{"formula": "Al₂AmSe₄", "sg": "Cccm", "xc": "r2SCAN+rVV10", "electron density of states mass [m_e]": 0.44, "effective density of conduction states at 300 K [per cm³]": 7.4e+18, "distance to the next conduction band of its spin [eV]": 0.10, "distance to the conduction bottom of the other spin [eV]": 0.44, "hole mass [m_e]": 15, "hole density of states mass [m_e]": 8.7}
{"formula": "C₅H₁₃N₃O₃", "sg": "P1̄", "xc": "r2SCAN+rVV10", "electron density of states mass [m_e]": 16, "effective density of conduction states at 300 K [per cm³]": 1.6e+21, "distance to the next conduction band [eV]": 0.00, "hole mass [m_e]": 29, "hole density of states mass [m_e]": 15, "effective density of valence states at 300 K [per cm³]": 1.5e+21}
{"formula": "AlCl₄", "sg": "P1̄", "xc": "r2SCAN+rVV10", "electron density of states mass [m_e]": 22, "effective density of conduction states at 300 K [per cm³]": 2.5e+21, "distance to the next conduction band [eV]": 1.69, "hole mass [m_e]": 3.4, "hole density of states mass [m_e]": 3.7, "effective density of valence states at 300 K [per cm³]": 1.8e+20}
{"formula": "KNaTlSb", "sg": "F4̄3m", "xc": "r2SCAN+rVV10", "electron density of states mass [m_e]": 1.4, "effective density of conduction states at 300 K [per cm³]": 4.3e+19, "distance to the next conduction band [eV]": 0.87, "hole mass [m_e]": 0.32, "hole density of states mass [m_e]": 1.1, "effective density of valence states at 300 K [per cm³]": 3.1e+19}
{"formula": "Ca₇H₁₂Br₂", "sg": "P6̄", "xc": "r2SCAN", "electron density of states mass [m_e]": 4.1, "effective density of conduction states at 300 K [per cm³]": 2.1e+20, "distance to the next conduction band [eV]": 0.09, "hole mass [m_e]": 3.7, "hole density of states mass [m_e]": 8.3, "effective density of valence states at 300 K [per cm³]": 6e+20}
{"formula": "HgMn(SCN)₄", "sg": "I4̄", "xc": "r2SCAN", "electron density of states mass [m_e]": 2.4, "effective density of conduction states at 300 K [per cm³]": 9.6e+19, "distance to the next conduction band of its spin [eV]": 0.00, "hole mass [m_e]": 8.6, "hole density of states mass [m_e]": 7.6, "effective density of valence states at 300 K [per cm³]": 5.3e+20}
{"formula": "CaCr₂F₁₀", "sg": "C2", "xc": "r2SCAN+U", "electron density of states mass [m_e]": 24, "effective density of conduction states at 300 K [per cm³]": 2.9e+21, "distance to the next conduction band of its spin [eV]": 1.38, "hole density of states mass [m_e]": 30, "effective density of valence states at 300 K [per cm³]": 4e+21, "distance to the next valence band of its spin [eV]": 0.20}
{"formula": "Li₃HoBi₂S₆", "sg": "C2/m", "xc": "r2SCAN", "electron density of states mass [m_e]": 0.96, "effective density of conduction states at 300 K [per cm³]": 2.3e+19, "distance to the next conduction band [eV]": 0.67, "hole mass [m_e]": 0.48, "hole density of states mass [m_e]": 0.66, "effective density of valence states at 300 K [per cm³]": 1.3e+19}
{"formula": "AlH₂P₃O₁₀", "sg": "P2₁/c", "xc": "r2SCAN", "electron density of states mass [m_e]": 0.53, "effective density of conduction states at 300 K [per cm³]": 9.6e+18, "distance to the next conduction band [eV]": 1.21, "hole mass [m_e]": 22, "hole density of states mass [m_e]": 19, "effective density of valence states at 300 K [per cm³]": 2e+21}
{"formula": "TaIrSn", "sg": "F4̄3m", "xc": "r2SCAN", "electron density of states mass [m_e]": 0.70, "effective density of conduction states at 300 K [per cm³]": 1.5e+19, "distance to the next conduction band [eV]": 0.74, "hole mass [m_e]": 0.77, "hole density of states mass [m_e]": 3.3, "effective density of valence states at 300 K [per cm³]": 1.5e+20}
{"formula": "NaBBr3", "sg": "P21/c", "xc": "r2SCAN+rVV10", "electron density of states mass [m_e]": 1.1, "effective density of conduction states at 300 K [per cm³]": 3e+19, "distance to the next conduction band [eV]": 0.20, "hole mass [m_e]": 3.5, "hole density of states mass [m_e]": 6.5, "effective density of valence states at 300 K [per cm³]": 4.2e+20}
{"formula": "C₄H₁₂O₁₄P₂Zn", "sg": "P1̄", "xc": "r2SCAN+rVV10", "electron density of states mass [m_e]": 3.8, "effective density of conduction states at 300 K [per cm³]": 1.9e+20, "distance to the next conduction band [eV]": 0.75, "hole mass [m_e]": 4.8, "hole density of states mass [m_e]": 5.0, "effective density of valence states at 300 K [per cm³]": 2.8e+20}